Calculated properties

With rev-vdW-DF2, we obtain for SnTaSe2 (tin tantalum selenide) (space group P63/mmc) a magnetization M of 0.00 Bohr magnetons per atom.

Calculations on CaCo3SiGe3O12 (space group R-3) with PBEsol yield a magnetization M of 0.45 Bohr magnetons per atom.

With r2SCAN+rVV10, we obtain for Pb2InUS6 (lead indium uranium sulfide) (space group R3) a magnetization M of 0.00 Bohr magnetons per atom.

Calculations on Mg38GeO40 (space group Pm) with HSE06 yield a magnetization M of 0.00 Bohr magnetons per atom.